Calculations on hole carriers in wurtzite boron monophosphide with HSE06 + SOC yield a Seebeck coefficient S at T = 600 K and doping concentration 1e+18 cm⁻³ of 532 μV K⁻¹, a Seebeck coefficient S at T = 600 K and doping concentration 1e+19 cm⁻³ of 336 μV K⁻¹ and a Seebeck coefficient S at T = 600 K and doping concentration 1e+20 cm⁻³ of 155 μV K⁻¹.
Calculations on hole carriers in monoclinic Ca2Ti2SnO8 [#12] with HSE06 + SOC yield a Seebeck coefficient S at T = 600 K and doping concentration 1e+18 cm⁻³ of 829 μV K⁻¹, a Seebeck coefficient S at T = 600 K and doping concentration 1e+19 cm⁻³ of 631 μV K⁻¹, a Seebeck coefficient S at T = 600 K and doping concentration 1e+20 cm⁻³ of 433 μV K⁻¹ and a Seebeck coefficient S at T = 600 K and doping concentration 1e+21 cm⁻³ of 239 μV K⁻¹.